Crystal; Symmetry; Functional; Remark; Result
orthorhombic CrMo2Pt6Zn3; Cmmm; DFT (PBEsol); not the ground state; "longitudinal speed of sound in a polycrystal 4.848 km/s; transverse speed of sound in a polycrystal 2.610 km/s; elastic Debye temperature 358.0 K"
Rh2Ga13; P-1; DFT (r2SCAN); -; "field gradient Vzz (Rh) 4.44 ×10²¹ V/m²; field gradient's asymmetry (Rh) 0.49"